Calculations on AlB2-type zirconium boride with r2SCAN meta-GGA yield an electron mean free path at room temperature of 46.86 nm.
With r2SCAN meta-GGA, we obtain for Hf2RuPd [Fm-3m] an electron mean free path at room temperature of 3.997 nm.